formula  method  cell volume [Å³]  number of atoms in the cell
CsCl-type CoFe  r2SCAN  22.86  2